| crystal | space group | functional | result |
|---|---|---|---|
| orthorhombic LaInO3 | Pnma | r2SCAN | energy above hull (E_hull) 0.0 meV/atom; cohesive energy (E_coh) 5.77 eV per atom; density ρ 7.12 g/cc |
| Bi₂MoO₆ | Aea2 | HSE06 | static k value 36.3 |